Simulation summary

P6₃mc GaN (11-20) contacted by Fm-3m Pt (110), coincidence cell 2 | r2SCAN+rVV10 with HSE06 band edges (remark: this method failed a lab check: a barrier's change between two metals on one substrate) | n-type SBH: 1.46 eV | p-type SBH: 1.74 eV [lab value: Pt on GaN: Schottky barrier for electrons 1.1 eV (2e+17 carriers per cm³, n-type), Schottky barrier for holes 0.49 eV (p-GaN, conventionally cleaned, Au-capped Pt, effective barrier, ideality factor about 2, forward I-V)]
P-4m2 AlInAs₂ (001) [zincblende (100)] contacted by P-6m2 WC (10-10), coincidence cell 3 | r2SCAN+rVV10 with HSE06 band edges (remark: this method failed a lab check: a barrier's change between two metals on one substrate) | n-type SBH: 1.31 eV | p-type SBH: 0.0888 eV
MoRh3 on GaN(0001) | r2SCAN with HSE06 band edges (remark: this method failed its lab check) | n-type SBH: 1.56 eV | p-type SBH: 1.60 eV
Cmce Bi₂TeO₆ (010) contacted by Fm-3m Ca (100) | r2SCAN+rVV10 with HSE06 band edges (remark: this method failed a lab check: a barrier's change between two metals on one substrate) | n-type SBH: 1.15 eV | p-type SBH: 1.81 eV
Ni₂Ge on top of ZnS (110) | r2SCAN with HSE06 band edges (remark: this method failed a lab check: a barrier's change between two contacts on one III–V crystal; this method failed a lab check: a barrier's change between two nitrides or other such compounds on Si or Ge) | n-type SBH: 1.45 eV | p-type SBH: 1.91 eV
P-4m2 Si₃Ge (210) [diamond structure (310)] contacted by P-6m2 TaN (10-10) | r2SCAN+rVV10 with HSE06 band edges (remark: this method failed a lab check: a barrier's change between two metals on one substrate) | n-type SBH: 0.50 eV | p-type SBH: 0.33 eV
Rh(001) on MgO(001) (rock salt structure) | r2SCAN+rVV10 with HSE06 band edges | n-type SBH: 3.67 eV
Fm-3m LaBi(100) on Pbcn CaB2O4(101) | r2SCAN+rVV10 with HSE06 band edges (remark: this method failed a lab check: a barrier's change between two metals on one substrate) | n-type SBH: 2.48 eV | p-type SBH: 4.74 eV
a-Sc₀.₅Y₀.₅O₁.₀₉N₀.₂₇/4H-SiC interface | r2SCAN with hybrid band edges (remark: a learned potential made the glass; this method failed a lab check: barrier for electrons) | conduction band offset (Sc₀.₅Y₀.₅O₁.₀₉N₀.₂₇ minus 4H-SiC): 0.0280 eV
Fm-3m NaI (100) contacted by Fm-3m TaN (100) | r2SCAN+rVV10 with HSE06 band edges (remark: this method failed a lab check: a barrier's change between two metals on one substrate) | n-type SBH: 0.592 eV | p-type SBH: 3.88 eV
P6₃/mmc WSe₂ (0001) contacted by Cmcm V₂B₃ (010) | r2SCAN+rVV10 with HSE06 band edges (remark: this method failed a lab check: a barrier's change between two metals on one substrate) | n-type SBH: 0.449 eV | p-type SBH: 0.967 eV
RhGe on InGaAs2(110) | r2SCAN with HSE06 band edges (remark: this method failed a lab check: a barrier's change between two contacts on one III–V crystal; this method failed a lab check: a barrier's change between two nitrides or other such compounds on Si or Ge) | n-type SBH: -0.09 eV | p-type SBH: 0.61 eV